LaGeSbO6 in P312, trigonal by r2SCAN meta-GGA => main component Vzz of the EFG tensor at La -11.7 ×10²¹ V/m², La quadrupolar asymmetry parameter ηQ 0.00, magnitude of e²qQ/h at the La site 58.4 MHz, position of the highest-frequency peak in the lanthanum NQR spectrum 12.5 MHz, main component Vzz of the EFG tensor at Ge 0.89 ×10²¹ V/m², Ge quadrupolar asymmetry parameter ηQ 0.00
MgV2O2F6 in P1, triclinic, at a temperature of 300 K by r2SCAN+U => median free path of the heat carriers 16 nm, median group velocity of heat-carrying phonons 2.6 km s⁻¹, κ-weighted median phonon relaxation time 5.2 ps
La5Al5Sn in P-6m2, hexagonal, 119Sn Mössbauer spectrum by r2SCAN meta-GGA => isomer shift at Sn nuclei (CaSnO3 or SnO2 standard) 1.94 mm/s, nuclear quadrupole splitting of Sn -0.26 mm/s, main component Vzz of the EFG tensor at Sn 3.11 ×10²¹ V/m², Sn quadrupolar asymmetry parameter ηQ 0.00
LiTlPaSe3 in P21/m by HSE06 hybrid DFT => calculated electronic band gap 2.2 eV
Ba2Au6Sn3 in P-62m by r2SCAN meta-GGA => atomic volume 27 Å3/atom
CaMgB14 in Imma, orthorhombic, at a temperature of 600 K by r2SCAN meta-GGA => lattice thermal conductivity along the a axis 12 W m-1 K-1, κL along b 11 W m-1 K-1, κ_lat (c axis) 13 W m-1 K-1
CF-type monocalcium aluminate by r2SCAN meta-GGA => compression modulus 205 GPa
HfNBr in Pmmn by r2SCAN+rVV10 => magnitude of e²qQ/h at the N site 0.335 MHz, position of the highest-frequency peak in the nitrogen NQR spectrum 0.328 MHz, main component Vzz of the EFG tensor at Br -10.6 ×10²¹ V/m², Br quadrupolar asymmetry parameter ηQ 0.20, magnitude of e²qQ/h at the Br site 79.5 MHz, position of the highest-frequency peak in the bromine NQR spectrum 40.0 MHz
Ag13Zn3 in Amm2 by r2SCAN meta-GGA => Ag–Zn nearest-neighbor distance 2.79 angstrom, NN Ag–Ag separation 2.81 angstrom
TiGeO4 in Cmmm, orthorhombic, Ge-on-Ti antisite, under the most favorable growth conditions for the defect by r2SCAN with HSE06 band edges => formation energy E_f of the defect with charge +1 for a Fermi level at the top of the valence band -0.06 eV, formation energy E_f of the defect with charge 0 for a Fermi level at the top of the valence band 0.07 eV
(C8H14N2)Br2 in P-1 by r2SCAN+rVV10 => main component Vzz of the EFG tensor at N 1.94 ×10²¹ V/m², N quadrupolar asymmetry parameter ηQ 0.18, magnitude of e²qQ/h at the N site 0.958 MHz, position of the highest-frequency peak in the nitrogen NQR spectrum 0.762 MHz, main component Vzz of the EFG tensor at Br -5.61 ×10²¹ V/m², Br quadrupolar asymmetry parameter ηQ 0.27
LaPdCuGe2 in P4/nmm, tetragonal by r2SCAN meta-GGA => elastic constant C11 173 GPa, elastic constant C12 57.0 GPa, elastic constant C13 92.1 GPa, elastic constant C33 148 GPa, elastic constant C44 55.9 GPa, elastic constant C66 37.9 GPa